Simulation summary

With r2SCAN, we obtain for Sc2CoGeSi (C2/m) a rigidity modulus of 77.6 GPa, a Young's modulus of 190 GPa, a Poisson's coefficient ν of 0.23, a density ρ of 5.05 g cm⁻³, a bulk modulus of 116 GPa and a universal elastic anisotropy index of 0.07.
Calculations on Cd2SeS (P3m1) with r2SCAN+rVV10 yield a rigidity modulus of 14.8 GPa, a Young's modulus of 41.0 GPa, a Poisson's coefficient ν of 0.38, a density ρ of 5.23 g cm⁻³, a bulk modulus of 57.9 GPa and a universal elastic anisotropy index of 0.23.
With r2SCAN, we obtain for BaGa2AlSi (Imm2) a rigidity modulus of 40.5 GPa, a Young's modulus of 98.7 GPa, a Poisson's coefficient ν of 0.22, a density ρ of 5.01 g cm⁻³, a bulk modulus of 58.8 GPa and a universal elastic anisotropy index of 0.61.
With r2SCAN, we obtain for Ca6Ag5Bi (Immm) a rigidity modulus of 20.9 GPa, a Young's modulus of 53.4 GPa, a Poisson's coefficient ν of 0.28, a density ρ of 5.27 g cm⁻³, a bulk modulus of 40.5 GPa and a universal elastic anisotropy index of 0.08.
With PBEsol, we obtain for VCr2C2 (Cmcm) a rigidity modulus of 120 GPa and a Young's modulus of 319 GPa.
Calculations on Ho2Pd2Pb (P4/mbm) with r2SCAN yield a rigidity modulus of 32.6 GPa, a Young's modulus of 87.5 GPa, a Poisson's coefficient ν of 0.34, a density ρ of 11.4 g cm⁻³, a bulk modulus of 93.4 GPa and a universal elastic anisotropy index of 0.06.
With r2SCAN, we obtain for LaYRh4In2 (P-6m2) a rigidity modulus of 33.2 GPa, a Young's modulus of 90.5 GPa, a Poisson's coefficient ν of 0.36, a density ρ of 9.02 g cm⁻³, a bulk modulus of 109 GPa and a universal elastic anisotropy index of 0.10.
Calculations on Ag2Zn3Al7 (P2/m) with r2SCAN yield a rigidity modulus of 26.7 GPa, a Young's modulus of 72.0 GPa, a Poisson's coefficient ν of 0.35, a density ρ of 4.99 g cm⁻³, a bulk modulus of 78.2 GPa and a universal elastic anisotropy index of 0.82.